Simulation summary

r2SCAN+rVV10 predicts that Cs$_{4}$Si$_{5}$P$_{4}$S$_{6}$ in I-4, No. 82 has a volume of the conventional unit cell (38 atoms) of 1055 Å³ and a volume per atom of 27.76 Å³.

EAM (force field) predicts that MoPt2 in Immm has a conventional cell volume of 92.40 Å³ and a number of formula units Z of 2.